First-principles data

Calculations on Sn4Bi3 (space group R-3m) with r2SCAN+rVV10 yield an average volume of tin atoms by Bader partitioning of 28.5 Å3 and an average volume of bismuth atoms by Bader partitioning of 33.8 Å3.

Calculations on Cd2OSe (space group Pnma) with r2SCAN yield an average volume of cadmium atoms by Bader partitioning of 18.5 Å3, an average volume of oxygen atoms by Bader partitioning of 14.8 Å3 and an average volume of selenium atoms by Bader partitioning of 29.5 Å3.